Compound & Space group & Case & Method & Remark & Result \\
\hline
Fr3NaPt2BiSb3 & Pm & - & r2SCAN+rVV10 & - & theoretical least direct gap 0.97 eV \\
tetragonal N1 V1 Zn1 Zr2 & P4/mmm, No. 123 & - & r²SCAN & - & quadrupole coupling size (V) 14.8 MHz; highest NQR line (V) 3.18 MHz; field gradient Vzz (Zn) -0.70 ×10²¹ V/m²; field gradient's asymmetry (Zn) 0.00; quadrupole coupling size (Zn) 2.06 MHz; highest NQR line (Zn) 0.619 MHz \\
tetragonal Cu$_{2}$ZnSiTe$_{4}$(001)/orthorhombic LaAsTe(101) heterojunction & - & - & r2SCAN+rVV10 with HSE06 band edges & - & conduction offset (film less substrate) 0.40 eV \\
tetragonal Cu2 Ga1 In1 S4 & I$\bar{4}$2m, No. 121 & - & r²SCAN & - & elastic constant (C11) 108 GPa; elastic constant (C12) 70.3 GPa; elastic constant (C13) 65.6 GPa; elastic constant (C33) 104 GPa; elastic constant (C44) 44.2 GPa; elastic constant (C66) 48.4 GPa \\
CrSi3 & P-1 & - & r²SCAN & the magnetic order is undecided & largest atomic moment 0.29 μB; magnetisation 0.01 T; size of the spin polarisation at Fermi level 18 %; lead of parallel spins over the best other order 0.0 meV per magnetic atom \\
triclinic Mg2 O7 S2 & P$\bar{1}$, No. 2 & - & r²SCAN & - & electron mass (at 14° from [1−11]) 0.80 m_e; electron mass (at 20° from b) 1.1 m_e; electron mass (at 17° from the normal to the bc plane) 6.4 m_e \\
tetragonal Cu10 Fe4 S20 Sn5 Zn1 & I$\bar{4}$2m, No. 121 & - & r²SCAN & - & energy above hull 17 meV/atom; cohesive energy 3.86 eV/atom; density 4.54 g/cm³; formation energy with spin-orbit coupling -0.493 eV/atom \\
triclinic As2 Cu13 & P$\bar{1}$, No. 2 & - & r²SCAN & - & electrons per atom (filled shells, Cu 3d) 9.8; band centre from the Fermi level (filled shells, Cu 3d) -3.18 eV; electrons per atom (filled shells, As 4s) 1.8; band centre from the Fermi level (filled shells, As 4s) -11.50 eV; electrons per atom (filled shells, As 4p) 4.0; band centre from the Fermi level (filled shells, As 4p) -4.72 eV \\
trigonal Ba3 In4 Sr2 & P$\bar{3}$m1, No. 164 & - & r²SCAN & - & formation energy -0.47 eV/atom \\
tetragonal O6 Pt1 Sr2 Ti1 & I4/m, No. 87 & - & r²SCAN & - & mean electron effective mass 0.42 m_e \\
triclinic As2 K8 O1 & P$\bar{1}$, No. 2 & - & HSE06 & - & theoretical band gap 0.18 eV \\
TlLi2BiCl6 & R-3 & - & r²SCAN & - & formation energy -1.53 eV/atom \\
monoclinic As1 Ba2 Ga1 Sn1 & P2$_{1}$/m, No. 11 & - & r2SCAN + spin-orbit coupling & The undoped crystal's own electrons and holes change the coefficient by 10 μV/K or more up to 10¹⁹ per cm³ at 300 K, up to 10²⁰ at 600 K and up to 10²⁰ at 900 K, and the second set's often at heavier doping and lower temperature too. Those values hang on the gap, and on giving electrons and holes the same relaxation time. r2SCAN usually makes a gap too narrow. HSE06 gives these bands a gap of 0.22 eV & undoped Seebeck coefficient (best conducting, 300 K) 81 μV/K; undoped Seebeck coefficient (best conducting, 600 K) 70 μV/K; undoped Seebeck coefficient (best conducting, 900 K) 51 μV/K; undoped Seebeck coefficient (second, 300 K) -142 μV/K; undoped Seebeck coefficient (second, 600 K) -95 μV/K; undoped Seebeck coefficient (second, 900 K) -72 μV/K \\
trigonal Ba1 Mg2 P2 & P$\bar{3}$m1, No. 164 & missing Ba atom, defect formation energy minimized over growth conditions & r2SCAN+rVV10 with HSE06 band edges & - & formation energy with Fermi level at valence band top (charge -1) 3.02 eV; formation energy with Fermi level at valence band top (charge -2) 3.62 eV \\
cubic Ca3 Fe4 Si4 & I$\bar{4}$3m, No. 217 & - & r2SCAN + spin-orbit coupling & - & orbital moments (spins along a, Fe) 0.055 μB \\
Na2CsNbO4 & I-42m & - & MACE-MPA-0 (machine-learned potential) & - & lowest optical phonon at the zone centre (negative if imaginary) 81.52 cm⁻¹ \\
monoclinic K$_{2}$Co(HPO$_{3}$)$_{2}$·2H$_{2}$O & C2/m, No. 12 & - & r2SCAN+U & - & mean spins with what they induce (Co) 3 μB \\
a-Ti$_{33.33}$O$_{66.67}$ & - & Cu interstitial & HSE06 & this method missed its lab check; a learned potential made the glass & standard deviation over sites of the vertical level above valence band (charge +3 to +2) 0.21 eV; standard deviation over sites of the vertical level above valence band (charge +2 to +1) 0.22 eV; standard deviation over sites of the vertical level above valence band (charge +1 to +2) 0.28 eV \\
tetragonal AgGaTe$_{2}$(101)/trigonal GeO$_{2}$(10$\bar{1}$0) heterojunction & - & - & r2SCAN+rVV10 with HSE06 band edges & - & valence offset (film less substrate) 3.26 eV; conduction offset (film less substrate) -1.11 eV \\
monoclinic In5 Pd7 & C2/m, No. 12 & - & r²SCAN & - & formation energy -0.55 eV/atom \\
hexagonal N2 Se1 Zr2 & P6$_{3}$/mmc, No. 194 & Se self-interstitial & r2SCAN with HSE06 band edges & further charges may be stable & transition level above valence band (+2/0) 0.53 eV; transition level below conduction band (+2/0) 0.63 eV \\
rhombohedral F6 Fe1 Rh1 & R$\bar{3}$, No. 148 & - & r2SCAN+U & without LO-TO splitting & highest zone-center phonon frequency 604 cm-1 \\
BiP2O7 & P21 & - & r²SCAN & - & density 4.19 g/cm³ \\
stannite CZGeS & - & - & r2SCAN shifted to the HSE06 gap & - & theoretical onset above band gap 0.04 eV; onset of direct absorption at 10 per μm 2.53 eV; direct absorption at 589 nm 4.3 per μm; efficiency of an ideal solar cell 0.5 μm thick by direct absorption 27.7 % \\
GaCrSe3 & Pnma & - & r2SCAN and PBEsol+U & - & static dielectric constant 11.1 \\
BaBiSe2F & P4/nmm & - & PBEsol & doubtful: two programs disagree under PBEsol & hole mass (harmonic mean over directions) 0.304 m_e \\
triclinic B10 O21 Pb6 & P$\bar{1}$, No. 2 & O self-interstitial & r2SCAN with HSE06 band edges & further charges may be stable & zero phonon line (electron capture at charge -1) 2.53 eV; relaxation energy (electron capture at charge -1) 0.78 eV; emission peak if radiative (electron capture at charge -1) 1.74 eV; emission width at 300 K (electron capture at charge -1) 0.59 eV \\
trigonal C4 Si1 Ta2 W1 & P3m1, No. 156 & - & HSE06 & - & bulk modulus 234 GPa \\
tetragonal Ag4 Pt1 Sc5 & P4/mmm, No. 123 & - & r²SCAN & - & states at Fermi level with spin-orbit coupling 0.64 per eV per atom \\
orthorhombic Ga1 Ge3 Ni4 & Pmc2$_{1}$, No. 26 & - & r²SCAN & - & permittivity at 633 nm (ε1) -1.3; permittivity at 633 nm (ε2) 17 \\
zinc-blende ZnS & F-43m & Zn vacancy, in the growth that favours it most & r2SCAN with HSE06 band edges & further charges may be stable & formation energy with Fermi level in mid gap 1.18 eV \\
monoclinic Mo2 Ni6 Ru3 W1 & C2/m, No. 12 & - & r²SCAN & - & density of states within about 0.4 eV of the Fermi level 0.832 states/eV per atom \\